Formula & Space group & Case & Method & Result \\
\hline
MgZrO$_{3}$ & R$\bar{3}$ & at a temperature of 300 K & r2SCAN meta-GGA & wavenumber below which modes carry 50% of the heat in a polycrystal with 100 nm grains 99 cm-1; wavenumber below which modes carry 90% of the heat in a polycrystal with 100 nm grains 298 cm-1 \\
FeIn$_{2}$O$_{4}$ & I4$_{1}$/amd & at a temperature of 300 K & r2SCAN+U & wavenumber below which modes carry 50% of the heat in a polycrystal with 100 nm grains 73 cm-1; wavenumber below which modes carry 90% of the heat in a polycrystal with 100 nm grains 195 cm-1 \\
SrY$_{2}$O$_{4}$ & Fd$\bar{3}$m & at a temperature of 300 K & r2SCAN meta-GGA & wavenumber below which modes carry 50% of the heat in a polycrystal with 100 nm grains 75 cm-1; wavenumber below which modes carry 90% of the heat in a polycrystal with 100 nm grains 196 cm-1 \\
CaLaAsTe & R3m & at 600 K & r2SCAN+rVV10 & wavenumber below which modes carry 50% of the heat in a polycrystal with 100 nm grains 61 cm-1; wavenumber below which modes carry 90% of the heat in a polycrystal with 100 nm grains 110 cm-1 \\
KZnAs & P63/mmc & at 300 K & r2SCAN+rVV10 & wavenumber below which modes carry 50% of the heat in a polycrystal with 100 nm grains 76 cm-1; wavenumber below which modes carry 90% of the heat in a polycrystal with 100 nm grains 159 cm-1 \\
K$_{3}$GeO$_{3}$(NH$_{2}$) & P$\bar{1}$ & at a temperature of 300 K & r2SCAN meta-GGA & wavenumber below which modes carry 50% of the heat in a polycrystal with 100 nm grains 48 cm-1; wavenumber below which modes carry 90% of the heat in a polycrystal with 100 nm grains 147 cm-1 \\
Zn3As2O6 & Pbam & at 300 K & r2SCAN meta-GGA & wavenumber below which modes carry 50% of the heat in a polycrystal with 100 nm grains 40 cm-1; wavenumber below which modes carry 90% of the heat in a polycrystal with 100 nm grains 118 cm-1 \\
Sc$_{2}$P$_{3}$N$_{7}$ & P$\bar{4}$2$_{1}$m & at a temperature of 600 K & r2SCAN meta-GGA & wavenumber below which modes carry 50% of the heat in a polycrystal with 100 nm grains 118 cm-1; wavenumber below which modes carry 90% of the heat in a polycrystal with 100 nm grains 539 cm-1 \\
Cu$_{2}$HgSiSe$_{3}$S & Cm & at a temperature of 300 K & r2SCAN meta-GGA & wavenumber below which modes carry 50% of the heat in a polycrystal with 100 nm grains 34 cm-1; wavenumber below which modes carry 90% of the heat in a polycrystal with 100 nm grains 88 cm-1 \\
MnGe$_{2}$O$_{6}$ & P4$_{2}$/mnm & at a temperature of 600 K & r2SCAN+U & wavenumber below which modes carry 50% of the heat in a polycrystal with 100 nm grains 153 cm-1; wavenumber below which modes carry 90% of the heat in a polycrystal with 100 nm grains 332 cm-1 \\
Mn$_{2}$Fe(PO$_{4}$)$_{3}$ & C2/c & at a temperature of 300 K & r2SCAN+U & wavenumber below which modes carry 90% of the heat in a polycrystal with 100 nm grains 369 cm-1 \\
InO(OH) & Pmn21 & at 600 K & r2SCAN meta-GGA & wavenumber below which modes carry 50% of the heat in a polycrystal with 100 nm grains 95 cm-1; wavenumber below which modes carry 90% of the heat in a polycrystal with 100 nm grains 194 cm-1 \\
Cu2InBSe4 & I-4 & at 300 K & r2SCAN meta-GGA & wavenumber below which modes carry 50% of the heat in a polycrystal with 100 nm grains 43 cm-1; wavenumber below which modes carry 90% of the heat in a polycrystal with 100 nm grains 87 cm-1 \\
Sm$_{2}$O$_{2}$Se & P$\bar{3}$m1 & at a temperature of 300 K & r2SCAN meta-GGA & wavenumber below which modes carry 50% of the heat in a polycrystal with 100 nm grains 90 cm-1; wavenumber below which modes carry 90% of the heat in a polycrystal with 100 nm grains 145 cm-1 \\
BiMnVO$_{5}$ & P$\bar{1}$ & at a temperature of 600 K & r2SCAN+U & wavenumber below which modes carry 50% of the heat in a polycrystal with 100 nm grains 45 cm-1; wavenumber below which modes carry 90% of the heat in a polycrystal with 100 nm grains 341 cm-1 \\